Ho on SiGe(001) by r2SCAN with HSE06 band edges (remark: 4f levels left out) -> E_c − E_F at the interface 0.290 eV, E_F − E_v at the interface 0.745 eV